Q: What does DFT-r2SCAN give for orthorhombic Sc3ZnN (space group Cmcm, #63)?
A: The density of states at the Fermi energy is 0.63 per eV per atom.

Task: estimate the DFT-r2SCAN result for monoclinic Pd2GaSb (space group P21/c, #14).
Answer: density of states at the Fermi energy 0.29 per eV per atom

Task: estimate the DFT-r2SCAN result for KAu4In2 (space group I4/mcm).
Answer: density of states at the Fermi energy 0.25 per eV per atom

Task: estimate the DFT-r2SCAN result for hexagonal Zr5Sb3N (space group P63/mcm, #193).
Answer: density of states at the Fermi energy 0.63 per eV per atom

Q: What does DFT-r2SCAN give for tetragonal YHfNi (space group P4/nmm, #129)?
A: The density of states at the Fermi energy is 0.97 per eV per atom.

Task: estimate the r²SCAN+rVV10 result for orthorhombic Ca2LaIr (space group Cmcm, #63).
Answer: density of states at the Fermi energy 0.46 per eV per atom

Task: estimate the DFT-r2SCAN result for hexagonal BaNi3Ag2 (space group P6/mmm, #191).
Answer: density of states at the Fermi energy 0.86 per eV per atom

Q: What does DFT-r2SCAN give for orthorhombic Sc3Co2Si7 (space group Cmmm, #65)?
A: The density of states at the Fermi energy is 0.49 per eV per atom.

Task: estimate the DFT-r2SCAN result for YBi2Cu2O4Se2 (space group I4/mmm).
Answer: density of states at the Fermi energy 0.21 per eV per atom

Q: What does DFT-r2SCAN give for tetragonal Ba2Mg4In3Sn (space group P-4m2, #115)?
A: The density of states at the Fermi energy is 0.53 per eV per atom.

Q: What does DFT-r2SCAN give for orthorhombic LaIn2S4 (space group Cmcm, #63)?
A: The density of states at the Fermi energy is 0.24 per eV per atom.

Task: estimate the DFT-r2SCAN result for monoclinic BaCa2Ag2 (space group P21/m, #11).
Answer: density of states at the Fermi energy 0.70 per eV per atom

Q: What does DFT-r2SCAN give for tetragonal MgZrRh2 (space group P4/mmm, #123)?
A: The density of states at the Fermi energy is 0.15 per eV per atom.

Task: estimate the DFT-r2SCAN result for cubic MgIrSn (space group F-43m, #216).
Answer: density of states at the Fermi energy 0.49 per eV per atom

Q: What does DFT-r2SCAN give for orthorhombic Ca2Au5Si3 (space group Cmc21, #36)?
A: The density of states at the Fermi energy is 0.33 per eV per atom.

Task: estimate the DFT-r2SCAN result for tetragonal Sc2MgGa9 (space group P4/mmm, #123).
Answer: density of states at the Fermi energy 0.41 per eV per atom